Computed values

barium gallium bismuth phosphide (Ba4Ga2Bi3P3) (space group Ama2), wavelength: 555, thickness: 200
functional: r2SCAN
lowest plasma energy ħω_p over all polarisations: 0.20 eV
intermediate principal plasma energy normalized to the largest: 0.98
R(555 nm): 29 %
Q_LSP (−ε′/ε″) at 555 nm: 0.00
lightness index L*: 61
color coordinate a*: 1

BaSr8Ca4 intermetallic (space group I4/m), wavelength: 633, thickness: 10
functional: PBEsol
lowest plasma energy ħω_p over all polarisations: 2.05 eV
intermediate principal plasma energy normalized to the largest: 0.93
R(633 nm): 71 %
Q_LSP (−ε′/ε″) at 633 nm: 1.41
lightness index L*: 85
color coordinate a*: 0.00

Ti2O2N (space group Immm)
functional: r2SCAN
lowest plasma energy ħω_p over all polarisations: 0.75 eV
intermediate principal plasma energy normalized to the largest: 0.29
solar absorptance of a flat surface: 66 %
Q_LSP (−ε′/ε″) at 555 nm: 0.00
R(555 nm): 22 %

strontium lanthanum oxide (Sr3La2O5) (space group I4/mmm)
functional: r2SCAN
lowest plasma energy ħω_p over all polarisations: 0.27 eV
intermediate principal plasma energy normalized to the largest: 1
solar absorptance of a flat surface: 55 %
luminous transmittance in daylight (10 nm film): 83 %
Q_LSP (−ε′/ε″) at 633 nm: 0.70
R(633 nm): 48 %

Li3MgHf8Zr4N16 (space group C2/m)
functional: r2SCAN
lowest plasma energy ħω_p over all polarisations: 5.26 eV
intermediate principal plasma energy normalized to the largest: 1
solar absorptance of a flat surface: 43 %
luminous transmittance in daylight (10 nm film): 88 %
Q_LSP (−ε′/ε″) at 633 nm: 0.00
R(633 nm): 13 %